Simulation summary

Within r2SCAN meta-GGA, hexagonal ScMnSi (P-62m) is found to have a conventional cell volume of 148.1 Å³ and a number of formula units Z of 3.
Within r²SCAN+U+rVV10, InSnVCl6 (P312) is found to have a conventional cell volume of 261.6 Å³ and a number of atoms in the cell of 9.
orthorhombic GaAlSb2 (Pmc21) was studied in MS1, where its conventional cell volume equals 235.7 Å³ and its number of formula units Z equals 2.
Within r2SCAN meta-GGA, Mg5Rh3 (I4/mmm) is found to have a conventional cell volume (16 atoms) of 253.6 Å³.
monoclinic C6N6S3 (P21/m) was studied in rVV10, where its conventional cell volume equals 485.0 Å³ and its number of atoms in the cell equals 30.
Hf4SnPbAs6 (I-42m) was studied in DFT-LDA, where its conventional cell volume (Z = 2) equals 469.8 Å³ and its volume per atom equals 19.57 Å³.
tetragonal Cu4SiAsSe4 (I-4) was studied in DFT (PBEsol), where its conventional cell volume equals 397.4 Å³ and its number of formula units Z equals 2.
CsNO3 (Pmmn) was studied in PET-MAD-S 1.6 (machine-learned potential), where its conventional cell volume (10 atoms) equals 175.8 Å³.